Calculated properties

We ran r2SCAN+rVV10 on TiTa2Se6 (C2/m) and found that its vertical distance between the top and bottom atoms of a layer is 3.23 Å, its centre-to-centre layer separation in the crystal is 6.38 Å and its shortest interlayer contact distance d_min is 3.73 Å.
When GeSi2As3 (C2/m) is calculated with r2SCAN+rVV10, the vertical distance between the top and bottom atoms of a layer is 4.95 Å, the centre-to-centre layer separation in the crystal is 7.01 Å and the shortest interlayer contact distance d_min is 3.63 Å.
When Au2Se (P4/nmm) is calculated with r2SCAN+rVV10, the vertical distance between the top and bottom atoms of a layer is 3.03 Å, the relaxation strain of the exfoliated layer is -0.5 %, the centre-to-centre layer separation in the crystal is 4.42 Å and the shortest interlayer contact distance d_min is 3.54 Å.
When Ca6PN (C2/m) is calculated with r2SCAN+rVV10, the vertical distance between the top and bottom atoms of a layer is 3.44 Å, the centre-to-centre layer separation in the crystal is 5.90 Å and the shortest interlayer contact distance d_min is 4.03 Å.
When GdCBr (C2/m) is calculated with r2SCAN+rVV10, the vertical distance between the top and bottom atoms of a layer is 6.72 Å, the relaxation strain of the exfoliated layer is 0.0 %, the centre-to-centre layer separation in the crystal is 9.83 Å and the shortest interlayer contact distance d_min is 3.86 Å.
When AsPO4 (P2_1/m) is calculated with r2SCAN+rVV10, the vertical distance between the top and bottom atoms of a layer is 2.85 Å, the centre-to-centre layer separation in the crystal is 5.06 Å and the shortest interlayer contact distance d_min is 2.97 Å.
When Y2Ti2O5Te2 (I4/mmm) is calculated with r2SCAN+rVV10, the vertical distance between the top and bottom atoms of a layer is 10.33 Å, the relaxation strain of the exfoliated layer is 0.0 %, the centre-to-centre layer separation in the crystal is 13.38 Å and the shortest interlayer contact distance d_min is 4.09 Å.
We ran r2SCAN+rVV10 on ordered Zr0.5Ti0.5Se2 (C2/m) and found that its vertical distance between the top and bottom atoms of a layer is 3.13 Å, its relaxation strain of the exfoliated layer is 0.0 %, its centre-to-centre layer separation in the crystal is 6.13 Å and its shortest interlayer contact distance d_min is 3.64 Å.
We ran r2SCAN+rVV10 on Nb2SiTe4 (P2/m) and found that its vertical distance between the top and bottom atoms of a layer is 4.14 Å, its centre-to-centre layer separation in the crystal is 7.34 Å and its shortest interlayer contact distance d_min is 3.87 Å.